Calculated properties

formula; symmetry; theory; remark; result
Li2BeH4; I-4, no. 82; r2SCAN+rVV10; -; unit cell volume (14 atoms) 128.8 Å³
LaCu2B2C; I4/mmm, no. 139; DFT (r2SCAN); -; volume of the conventional unit cell (12 atoms) 150.8 Å³
MoAl3; C2/m; DFT (r2SCAN); -; unit cell volume (Z = 8) 479.0 Å³
Ba2SrRuO6; I4/m, no. 87; SevenNet-l3i5 (machine-learned potential); not the ground state; "conventional cell volume (Z = 2) 321.6 Å³; volume per atom 16.08 Å³"
C22H17N; C2, no. 5; r2SCAN+rVV10; -; unit cell volume (80 atoms) 742.4 Å³
ordered Sb2Se0.5Te2.5; C2/m, no. 12; PET-OMat-S (machine-learned potential); doubtful: it relaxed to a cell whose proportions differ from the given one's by over 8%; unit cell volume (20 atoms) 701.3 Å³
CsOsF6; R-3m, no. 166; SevenNet-0 (machine-learned potential); -; "unit cell volume (hexagonal axes) 468.5 Å³; number of formula units Z 3"
Cd2BiAsS6; P312, no. 149; DFT-PBE; -; unit cell volume (10 atoms) 257.2 Å³
Fe5Mn3; Im-3m, no. 229; MEAM (force field); -; "volume of the unit cell 191.0 Å³; number of atoms in the cell 16"
LaY2Ni2Au2; P-1, no. 2; DFT-PBEsol; -; "conventional cell volume 297.2 Å³; number of formula units Z 2; volume per atom 21.23 Å³"
MnNbSe3; P21/m, no. 11; rVV10; -; "unit cell volume 213.8 Å³; number of atoms in the cell 10"
Co7Si; Fm-3m, no. 225; BEEF-vdW; -; "unit-cell volume (Z = 4) 349.2 Å³; volume per atom 10.91 Å³"
CsCl-type MgY; -; revPBE; -; "volume of the conventional unit cell 56.42 Å³; number of formula units Z 1; volume per atom 28.21 Å³"
FeRh5Cu2; I4/mmm, no. 139; DFT (r2SCAN); -; "volume of the unit cell (16 atoms) 209.4 Å³; volume per atom 13.09 Å³"
Pt2Ge; P63/mmc, no. 194; DFT-PBEsol; -; unit cell volume (Z = 2) 91.46 Å³
ordered Cd0.5Hg0.5S; I-42d, no. 122; hybrid DFT (HSE06); -; unit cell volume (16 atoms) 411.6 Å³
WMoS2Se2; Cm, no. 8; PBE+D3(BJ); -; "unit cell volume 223.2 Å³; number of formula units Z 2; volume per atom 18.60 Å³"
Ga4Sb3As; I-42m; r2SCAN+rVV10; -; "unit cell volume 430.4 Å³; number of atoms in the cell 16; volume per atom 26.90 Å³"
NaBaCoF6; Cc, no. 9; PBE+U; -; "cell volume V 599.8 Å³; number of formula units Z 4"
Ba3CoGe5O14; P321, no. 150; PBE+U; -; "cell volume (Z = 1) 343.8 Å³; volume per atom 14.95 Å³"
tetragonal KO2; I4/mmm, no. 139; AM05; -; "volume of the conventional unit cell 103.0 Å³; number of atoms in the cell 6"
Nb6InAs; F4132, no. 210; r2SCAN+rVV10; -; unit-cell volume (Z = 8) 1132 Å³
Cu2GeO4; P4/nmm; DFT (r2SCAN); -; conventional cell volume (Z = 2) 172.9 Å³
Hf3BN5; Pbam, no. 55; DFT (r2SCAN); -; "volume of the unit cell 413.3 Å³; number of formula units Z 4"